Simulation summary

* monoclinic ordered Mg0.25Zn0.75O (Cm): r²SCAN density ρ 4.99 g/cm³, energy above the convex hull of competing phases 25 meV/atom, cohesive energy (E_coh) 4.11 eV per atom
* cubic LiTaIrAl (F-43m): HSE theoretical bandgap energy 1.07 eV
* La2Y2Au3 (I213): r²SCAN average volume per atom 27.1 Å3/atom
* AlNb3O6 (P1): r²SCAN density ρ 5.54 g/cm³, energy above the convex hull of competing phases 144 meV/atom, cohesive energy (E_coh) 6.62 eV per atom
* monoclinic FeMnSe3 (P2_1/m): mBEEF average DOS within approximately ±0.2 eV of the Fermi level 0.305 states/eV per atom, spin polarisation in the vicinity of the Fermi level 80.97 %, max. atomic spin moment ms 3.574 μB
* orthorhombic Mn3Fe (Pmmm): r²SCAN density ρ 6.92 g/cm³, energy above the convex hull of competing phases 40 meV/atom, cohesive energy (E_coh) 3.55 eV per atom, electronic density of states at the Fermi level N(EF) 0.66 per eV per atom
* clinoenstatite (MgSiO3) (P21/c), P on Si's site, site 4e at 0.05 0.16 0.82, in the growth that favours it most: r2SCAN with HSE06 band edges defect formation energy at the valence band maximum (q = +1) -2.81 eV, defect formation energy at the valence band maximum (q = 0) 2.55 eV, defect formation energy at the valence band maximum (q = -1) 6.95 eV
* Er2OsAl3 (P63/mmc): r²SCAN formation energy -0.68 eV per atom
* Hf4N (Cmce): r²SCAN theoretical bandgap energy 0.00 eV
* orthorhombic SrLaIn6 (Pmm2): r²SCAN average volume per atom 28.2 Å3/atom
* Ba2AgAu6Sn (C2/m): r²SCAN average interband ε₂ between 800 and 2500 nm 39
* tetragonal CaCuAgSi2 (I-4m2): r²SCAN average interband ε₂ between 800 and 2500 nm 16
* Nd4Ga2O9 (P21/c): r²SCAN electron effective mass in a direction tilted 9 degrees from the a axis 0.49 m_e, electron effective mass along b 0.50 m_e, effective mass of electrons at an angle of 9° to the normal of the ab plane 0.51 m_e
* Al2Sn2O7/GaN gate stack: r2SCAN with hybrid band edges (remark: a learned potential made the glass; this method failed a lab check: barrier for electrons) conduction band offset (CBO, Al2Sn2O7 relative to GaN) -0.096 eV
* trigonal Hf4SnS6Se4 (P3m1): r2SCAN+D3(BJ)-ATM average volume per atom 23.9 Å3/atom
* CsAs4O6I (P6/mmm), at 300 K: r2SCAN+rVV10 median group velocity of heat-carrying phonons along the direction of highest thermal conductivity 2.4 km/s, τ_median of heat carriers along the axis of largest κ 4.3 ps
* monoclinic Cs2RaNb2O7 (C2/m): r²SCAN energy above hull (E_hull) 6 meV/atom, cohesive energy (E_coh) 5.75 eV per atom, density ρ 6.42 g/cm³, formation energy E_f calculated with spin–orbit coupling (SOC) -2.787 eV per atom
* sillenite-type Bi12GeO20: SCAN elastic constant C33 129 GPa, elastic constant C44 27.1 GPa, elastic constant C66 27.1 GPa [lab value: C44 24.9 GPa (cubic, single crystal, 298 K)]
* monoclinic Hf8C4N3 (C2/m): r2SCAN, for the best-conducting or the mean polarisation (remark: above a zero of ε1 at 1.68 eV that is too damped to count) lowest plasmon energy ħω_p (highest-conductivity or averaged polarization) 21.07 eV
* full-Heusler Co2CrAl: GGA-PBEsol room-temperature resistivity 120.0 uOhm cm [lab value: resistivity 57 μΩ cm (L2_1, polycrystal, annealed 1100 K)]
* (10-12)-oriented trigonal SrMn2Sb2 surface (P-3m1), Sb-terminated, with Mn beneath: r2SCAN+rVV10 shift of the outer Sb atoms toward the vacuum, relative to the slab midplane 0.06 Å
* tetragonal Pr2MgNi2 (P4/mbm): r²SCAN ωp 3.20 eV, vF,rms 3.65 ×10⁵ m/s, figure of merit ρ0λ 18.7 ×10⁻¹⁶ Ω m², plasma frequency along the direction where it is lowest 2.98 eV, ħω_p (max) 3.59 eV, ρλ along the most favorable axis 14.2 ×10⁻¹⁶ Ω m²
* triclinic C18H16Cl2 (P-1): r2SCAN+rVV10 shifted to the HSE06 gap threshold energy for direct absorption of 1 per micrometer 4.16 eV, theoretical absorption onset relative to the band gap 0.12 eV, threshold energy for direct absorption of 10 per micrometer 4.16 eV, α at 589 nm (direct transitions only) 0.00 per μm, photovoltaic efficiency limit of a 0.5 μm film from direct optical transitions 0.0 %
* Ni(111) on top of Ti-ended Ti2AlC(0001) (211 MAX structure): r2SCAN+rVV10 (remark: this method failed its lab check) ideal work of separation 5.26 J/m^2, work of adhesion (capped at twice the metal surface energy) 4.94 J/m^2
* orthorhombic YNbO4 (Cmmm): GGA-PBEsol harmonic average of the effective mass of holes over crystal directions 2.267 m_e, VRH shear modulus G 77.03 GPa, VRH Young's modulus 202.5 GPa, Poisson's ratio νH in the Hill approximation 0.314, vL (polycrystal) 7.397 km/s
* rhombohedral Cr2Co3Sn2 (R3m): GGA-PBEsol magnetic moment per atom 0.72 Bohr magnetons per atom
* Ag2AlBSe4 (I-4), (101) surface, ending in Ag over Se, from the bulk band edges: HSE VBM depth below vacuum 5.84 eV
* trigonal CsLiSeCl6 (P312): r2SCAN+rVV10 formation energy -1.27 eV per atom
* GaAs, Si-N pair (Si(Ga)–N(As)): HSE net spin moment at charge +1 0 μB, net spin moment at charge -1 0 μB
* orthorhombic SrIn4Ga2 (Cmmm): r²SCAN Im ε_inter at ħω = 0.5 eV 106, Im ε_inter at ħω = 0.75 eV 69, Im ε_inter at ħω = 1 eV 53, Im ε_inter at ħω = 1.25 eV 46, Im ε_inter at ħω = 1.5 eV 41, Im ε_inter at ħω = 2 eV 25
* trigonal Ba2PdGe6 (P-3m1): r²SCAN formation energy -0.47 eV per atom
* rhombohedral Li4TaNb3O12 (R3), Ta on the Nb site (Ta(Nb)), site 3a at 0 0 0.11: HSE trap level Et − Ev (+2/+4) 0.94 eV, trap depth Ec − Et (+2/+4) 4.18 eV, trap level Et − Ev (0/+2) 0.99 eV, trap depth Ec − Et (0/+2) 4.13 eV